Calculated properties

Sn₂SSe₃ (space group Pc, no. 7) was studied in rev-vdW-DF2, where its volume of the unit cell equals 305.8 Å³ and its number of formula units Z equals 2.
Mg₃Cd₃Se₅Te (space group P3m1, no. 156) was studied in PET-OMat-S (machine-learned potential), where its volume of the unit cell equals 353.0 Å³ and its number of formula units Z equals 1.